Computed values

* RaPbCl₄ (radium lead chloride) in #123: r2SCAN+rVV10 in-plane electron effective mass m*_ab 0.36 m₀, electron effective mass m_e* along the c direction 1.0 m₀
* NbHSeS in #160: r2SCAN+rVV10 in-plane electron effective mass m*_ab 0.74 m₀, electron effective mass m_e* along the c direction 0.63 m₀
* Rb2SrMnI6 in R-3: r2SCAN+U+rVV10 in-plane electron effective mass m*_ab 5.2 m₀, electron effective mass m_e* along the c direction 16 m₀
* cotunnite hafnium dioxide in #62: r²SCAN electron effective mass m_e* along the c direction 0.63 m₀, electron effective mass along a 0.76 m₀, electron effective mass along b 2.1 m₀
* CaHg(CO3)2 in R-3: r²SCAN in-plane electron effective mass m*_ab 0.68 m₀, electron effective mass m_e* along the c direction 5.1 m₀
* CrTi₅(PO₄)₆ in #1: r2SCAN+U electron effective mass along [111] 8.7 m₀
* RbK₂TlBr₆ (rubidium potassium thallium bromide) in #146: r2SCAN+rVV10 in-plane electron effective mass m*_ab 1.4 m₀, electron effective mass m_e* along the c direction 1.1 m₀
* zinc tin diarsenide (ZnSnAs₂) in #115: r2SCAN+rVV10 in-plane electron effective mass m*_ab 0.029 m₀, electron effective mass m_e* along the c direction 0.056 m₀
* SrZnOTe in #19: r²SCAN electron effective mass m_e* along the c direction 0.23 m₀, electron effective mass along a 0.26 m₀, electron effective mass along b 0.27 m₀
* KNaAmNbO₅ in #129: r²SCAN in-plane electron effective mass m*_ab 7.8 m₀
* KInSiSe₂S in #12: r2SCAN+rVV10 electron effective mass along b 0.75 m₀, effective mass m_n* for electrons 11° away from the a axis 0.91 m₀, electron effective mass along a direction 11° from the reciprocal axis c* 2.4 m₀
* Tl₂Zr(PO₄)₂ in #147: r²SCAN in-plane electron effective mass m*_ab 0.71 m₀, electron effective mass m_e* along the c direction 2.5 m₀
* PbFCl-type lead fluoride iodide: r2SCAN+rVV10 in-plane electron effective mass m*_ab 0.32 m₀, electron effective mass m_e* along the c direction 0.62 m₀
* AgScO₂ (silver scandium oxide) in #194: r²SCAN in-plane electron effective mass m*_ab 1.3 m₀, electron effective mass m_e* along the c direction 0.31 m₀
* Ta4Rh5Sb5 in I-4: r²SCAN in-plane electron effective mass m*_ab 1.2 m₀, electron effective mass m_e* along the c direction 0.40 m₀
* Y-114 (BaYCo₄O₇) in #9: r2SCAN+U electron effective mass along a 10 m₀, electron effective mass along b 12 m₀
* indium selenide iodide (InSeI) in #156: r2SCAN+rVV10 in-plane electron effective mass m*_ab 0.36 m₀, electron effective mass m_e* along the c direction 0.90 m₀
* C₁₇H₁₃NO in #2: r2SCAN+rVV10 effective electron mass along a direction 10° from [010] 2.1 m₀, effective mass m_n* for electrons 10° away from the a axis 4.6 m₀, electron effective mass along a direction 5° from the reciprocal axis c* 18 m₀
* K2W3O9(TeO3) in P21/c: r²SCAN electron m* at 7° relative to the c axis 1.1 m₀, effective electron mass at 7° to the a* axis 3.7 m₀
* Rb2Sc2HfTe6 in C2/m: r2SCAN+rVV10 electron effective mass along b 0.46 m₀, electron effective mass along a 0.51 m₀, effective electron mass along c* 2.0 m₀
* TlRu2(P2O7)2 in P-1: r²SCAN effective mass of electrons at an angle of 24° to [111̄] 7.4 m₀, effective mass of electrons at an angle of 12° to [11̄1̄] 13 m₀
* Na2Ca3Br6Cl2 in R-3m: r2SCAN+rVV10 in-plane electron effective mass m*_ab 0.40 m₀, electron effective mass m_e* along the c direction 0.43 m₀
* LiAg₂PO₄ in #82: r²SCAN in-plane electron effective mass m*_ab 0.46 m₀, electron effective mass m_e* along the c direction 0.55 m₀
* Tl₄HoEr₃S₈ (thallium holmium erbium sulfide) in #166: r2SCAN+rVV10 in-plane electron effective mass m*_ab 1.1 m₀, electron effective mass m_e* along the c direction 0.68 m₀
* KMnP₄O₁₂ in #12: r2SCAN+U effective mass of electrons at an angle of 13° to [101̄] 33 m₀
* Ca₃BN₃ in #176: r²SCAN in-plane electron effective mass m*_ab 0.35 m₀, electron effective mass m_e* along the c direction 0.78 m₀
* Bi₃ScCr₂O₁₂ (bismuth scandium chromium oxide) in #15: r²SCAN electron effective mass along a direction 3° from the reciprocal axis c* 1.9 m₀, effective mass m_n* for electrons 3° away from the a axis 2.8 m₀, electron effective mass along b 3.6 m₀
* K₃Er₂ScSe₆ (potassium erbium scandium selenide) in #12: r2SCAN+rVV10 electron effective mass along b 0.53 m₀, effective mass m_n* for electrons 3° away from the a axis 0.55 m₀, electron effective mass along a direction 3° from the reciprocal axis c* 0.93 m₀
* Ag4I2BrCl in I-42m: r2SCAN+rVV10 in-plane electron effective mass m*_ab 0.21 m₀, electron effective mass m_e* along the c direction 0.22 m₀
* La₃Al₂RhO₉ (lanthanum aluminum rhodium oxide) in #164: r²SCAN in-plane electron effective mass m*_ab 1.1 m₀, electron effective mass m_e* along the c direction 1.9 m₀
* Sr₂InMoO₆ (strontium indium molybdenum oxide) in #139: r2SCAN+U in-plane electron effective mass m*_ab 3.0 m₀, electron effective mass m_e* along the c direction 1.9 m₀
* C14H8O3 in P21212: r2SCAN+rVV10 electron effective mass m_e* along the c direction 2.6 m₀, electron effective mass along a 2.9 m₀